Calculated properties

compound  space group  functional  theoretical maximum gap around the Fermi energy [eV]  theoretical energy of the lowest unoccupied state relative to the highest occupied state [eV]
In<sub>3</sub>AlAsSb<sub>3</sub>  C2, #5  HSE06  0.421  0.421